palladium (1 1 1) surface in No. 225, terminated by Pd over Pd / DFT (r2SCAN) / scalar surface stress ½ Tr f (positive if tensile) 2.4 N/m
Hf4Cu2S in No. 12 / DFT (r2SCAN) / electronic density of states at the Fermi level N(E_F) 0.64 per eV per atom
Mn2PdO6 in No. 162 / r²SCAN+U+rVV10 / rigidity modulus 49.6 GPa / Young's modulus of elasticity 123 GPa / Poisson's ratio σ 0.23 / density 5.36 g cm⁻³ / B 43.1 GPa / A_U 12
Sr7CaN3 in No. 156 / r²SCAN+rVV10 / B_0 27 GPa
ZnMnIn4S8 in No. 8 / r²SCAN+rVV10 / elastic stiffness constant C11 59.0 GPa / elastic stiffness constant C12 22.5 GPa / elastic stiffness constant C13 23.9 GPa / elastic stiffness constant C22 97.9 GPa / elastic stiffness constant C23 43.3 GPa / elastic stiffness constant C33 94.7 GPa
C6H18Cl2CoN18O4 in No. 1 / r²SCAN+rVV10 / saturation magnetic polarisation J_s 0.026 T
Li2AgLaCl6 in R3 / r²SCAN shifted to the HSE06 gap / static refractive index n(0) 1.76 / ε_inf 3.09 / optical constant n at 589 nm 1.78 / optical birefringence (λ → ∞) 0.022 / Δn at 589 nm 0.023 / Abbe coefficient 44
Sc2HfAg in No. 123 / hybrid DFT (HSE06) / lowest zone-center optical phonon frequency (negative if imaginary) 87.91 cm^-1
RaB12H12 in No. 159 / r²SCAN shifted to the HSE06 gap / static refractive index n(0) 1.74 / ε_inf 3.02 / optical constant n at 589 nm 1.77 / optical birefringence (λ → ∞) 0.001 / Δn at 589 nm 0.001 / Abbe coefficient 41
Ba2MnTaO6 in No. 139 / r²SCAN+U shifted to the HSE06 gap / ordinary index n_o at 589 nm (E ⊥ c) 2.24 / refractive index at 589 nm for light polarized along c 2.07
InSiSe3 in No. 12 / r²SCAN+rVV10 (remark: without LO-TO splitting) / maximum zone-center phonon frequency (no LO-TO splitting) 458 cm^-1
La6AgAuO12 in No. 12 / DFT (PBEsol) / optical absorption threshold at 10 per micron 2.452 eV / reflectance (589 nm) 21.14 % / optical constant n at 589 nm 2.677 / extinction coefficient at 589 nm 0.244 / optical constant n at 193 nm 2.256 / extinction coefficient at 193 nm 1.246
NaYAs2O7 in No. 5, under uniaxial strain of +2% in the [100] direction, other dimensions fixed / DFT (PBEsol) (remark: without LO-TO splitting) / maximum zone-center phonon frequency (no LO-TO splitting) 881 cm^-1
cubic cadmium(II) telluride, tellurium interstitial (Te_i) / hybrid DFT (HSE06) / ZPL energy for electron capture by the +1 charge state 1.20 eV / lattice reorganization energy λ (e⁻ capture, initial q = +1) 0.21 eV / mean energy of the phonons coupled to electron capture by a center of charge +1 17 meV / lower bound on the electron–phonon coupling strength (Huang–Rhys S) for electron capture at defect charge +1 12.7 / classical NMP barrier (e⁻ capture, initial charge state +1) 1.14 eV / emission maximum assuming radiative electron capture by a center of charge +1 0.99 eV
Na2NpSnS4 in P2/m / DFT (r2SCAN) / electron effective mass m_e* along the b direction 2.8 m_e / effective mass of electrons at an angle of 8° to the crystallographic c axis 11 m_e
ordered CaC2N2Se0.5S1.5 in No. 1 / BLYP (remark: doubtful) / m_e* 1.56 m_e